At the vdW-DF3-opt2 level, alpha-NiS (P63/mmc) shows a cell volume V (Z = 2) of 52.64 Å³ and a volume per atom of 13.16 Å³.
At the BLYP level, RbAg2SbS4 (P3221) (remark: it relaxed far from the starting structure) shows a volume of the conventional unit cell of 767.8 Å³, a number of atoms in the cell of 24 and a volume per atom of 31.99 Å³.